crystal  space group  method  result
Bi$_2$GaSr  P4/nmm  r²SCAN+rVV10  unit-cell volume (8 atoms) 242.2 Å³
PtPdAg$_2$S$_4$  C2/m  HSE  unit-cell volume (16 atoms) 331.0 Å³
Fe$_{11}$Si$_5$  Pm$\bar{3}$m  OFR2  unit-cell volume (Z = 1) 167.0 Å³
Mn$_2$SbPSe$_6$  R3  rVV10  unit-cell volume (hexagonal axes, Z = 3) 728.4 Å³
LiEr$_2$S$_2$O$_8$F$_3$  Pbcn  r²SCAN  unit-cell volume (Z = 4) 746.2 Å³
Sc$_2$C  Pnnm  GGA-PBEsol  unit-cell volume 98.82 Å³; number of atoms in the cell 6; volume per atom 16.47 Å³
ReSeS  P-1  vdW-DF3-opt2  unit-cell volume 234.4 Å³; number of formula units Z 4
Au$_5$Cr  C2/m  r²SCAN  unit-cell volume (12 atoms) 206.8 Å³; volume per atom 17.23 Å³
Bi$_{15}$Mn$_7$Ca$_{38}$N$_{15}$  P4/mmm  r²SCAN+rVV10  unit-cell volume 1637 Å³; number of formula units Z 1
Na2CdPb  F-43m  GGA-PBE  unit-cell volume 422.9 Å³; number of atoms in the cell 16
AuTi$_2$O  P6$_3$/mmc  r²SCAN  unit-cell volume 107.8 Å³; number of atoms in the cell 8
HfTiS4  P-1  r²SCAN+D3(BJ)  unit-cell volume 124.5 Å³; number of atoms in the cell 6; volume per atom 20.75 Å³